| Formula | Symmetry | Functional | Result |
|---|---|---|---|
| ScGd$_3$O$_6$ | Cmc2$_1$, orthorhombic | r2SCAN | rms displacement at 298 K (O, a) 0.087 Å; rms displacement at 298 K (O, b) 0.083 Å; rms displacement at 298 K (O, c) 0.079 Å |
| LaLi$_2$NaP$_2$ | P$\bar{3}$m1, trigonal | r2SCAN | rms displacement at 298 K (P, c) 0.092 Å; rms displacement at 298 K (P, perpendicular to c) 0.083 Å |
| BaBi2O6 | Fddd | r2SCAN | rms displacement at 298 K (Ba, a) 0.098 Å; rms displacement at 298 K (Ba, b) 0.098 Å; rms displacement at 298 K (Ba, c) 0.140 Å; rms displacement at 298 K (Bi, a) 0.095 Å; rms displacement at 298 K (Bi, b) 0.089 Å; rms displacement at 298 K (Bi, c) 0.085 Å |
| TiCaN$_2$ | Pmmn, orthorhombic | r2SCAN | rms displacement at 298 K (N, a) 0.088 Å; rms displacement at 298 K (N, b) 0.083 Å; rms displacement at 298 K (N, c) 0.091 Å |
| BaNdCuO$_5$B | P4bm, tetragonal | r2SCAN | rms displacement at 298 K (B, c) 0.075 Å; rms displacement at 298 K (B, perpendicular to c) 0.074 Å; rms displacement at 298 K (O, c) 0.101 Å; rms displacement at 298 K (O, perpendicular to c) 0.087 Å |
| Co3GaAl2 | P4/mmm | r2SCAN | rms displacement at 298 K (Co, c) 0.059 Å; rms displacement at 298 K (Co, perpendicular to c) 0.060 Å; rms displacement at 298 K (Ga, c) 0.061 Å; rms displacement at 298 K (Ga, perpendicular to c) 0.062 Å; rms displacement at 298 K (Al, c) 0.061 Å; rms displacement at 298 K (Al, perpendicular to c) 0.063 Å |
| BiCu3S4 | I-42m | r2SCAN | rms displacement at 298 K (Bi, c) 0.119 Å; rms displacement at 298 K (Bi, perpendicular to c) 0.114 Å; rms displacement at 298 K (Cu, c) 0.125 Å; rms displacement at 298 K (Cu, perpendicular to c) 0.124 Å; rms displacement at 298 K (S, c) 0.116 Å; rms displacement at 298 K (S, perpendicular to c) 0.117 Å |
| CrN2 | P-6m2 | r2SCAN | rms displacement at 298 K (Cr, c) 0.036 Å; rms displacement at 298 K (Cr, perpendicular to c) 0.041 Å; rms displacement at 298 K (N, c) 0.044 Å; rms displacement at 298 K (N, perpendicular to c) 0.054 Å |
| In$_2$Mg$_2$Te$_5$ | P$\bar{3}$m1, trigonal | r2SCAN+rVV10 | rms displacement at 298 K (Mg, c) 0.153 Å; rms displacement at 298 K (Mg, perpendicular to c) 0.157 Å; rms displacement at 298 K (In, c) 0.142 Å; rms displacement at 298 K (In, perpendicular to c) 0.135 Å; rms displacement at 298 K (Te, c) 0.132 Å; rms displacement at 298 K (Te, perpendicular to c) 0.135 Å |
| Ba$_4$B$_2$ON$_4$ | Cmce, orthorhombic | r2SCAN | rms displacement at 298 K (O, a) 0.131 Å; rms displacement at 298 K (O, b) 0.102 Å; rms displacement at 298 K (O, c) 0.101 Å; rms displacement at 298 K (N, a) 0.158 Å; rms displacement at 298 K (N, b) 0.124 Å; rms displacement at 298 K (N, c) 0.123 Å |
| two-layer pseudowollastonite (CaSiO3) | C2/c | r2SCAN | rms displacement at 298 K (O, a) 0.102 Å; rms displacement at 298 K (O, b) 0.104 Å; rms displacement at 298 K (O, c) 0.096 Å |
| Fe$_2$ZnF$_6$ | P4$_2$/mnm, tetragonal | r2SCAN+U | rms displacement at 298 K (Zn, c) 0.080 Å; rms displacement at 298 K (Zn, perpendicular to c) 0.089 Å; rms displacement at 298 K (Fe, c) 0.078 Å; rms displacement at 298 K (Fe, perpendicular to c) 0.086 Å; rms displacement at 298 K (F, c) 0.095 Å; rms displacement at 298 K (F, perpendicular to c) 0.117 Å |
| ScAsO$_4$ | Cmcm, orthorhombic | r2SCAN | rms displacement at 298 K (Sc, a) 0.084 Å; rms displacement at 298 K (Sc, b) 0.078 Å; rms displacement at 298 K (Sc, c) 0.070 Å; rms displacement at 298 K (As, a) 0.062 Å; rms displacement at 298 K (As, b) 0.068 Å; rms displacement at 298 K (As, c) 0.076 Å |
| KFe(SO4)2·H2O | P21/m | r2SCAN+U | rms displacement at 298 K (O, a) 0.132 Å; rms displacement at 298 K (O, b) 0.131 Å; rms displacement at 298 K (O, c) 0.136 Å |
| orthorhombic CrPrO$_3$ | - | r2SCAN+U | rms displacement at 298 K (Pr, a) 0.068 Å; rms displacement at 298 K (Pr, b) 0.063 Å; rms displacement at 298 K (Pr, c) 0.065 Å; rms displacement at 298 K (Cr, a) 0.053 Å; rms displacement at 298 K (Cr, b) 0.052 Å; rms displacement at 298 K (Cr, c) 0.052 Å |
| In$_2$RhBa | Cmcm, orthorhombic | r2SCAN | rms displacement at 298 K (In, a) 0.096 Å; rms displacement at 298 K (In, b) 0.119 Å; rms displacement at 298 K (In, c) 0.098 Å |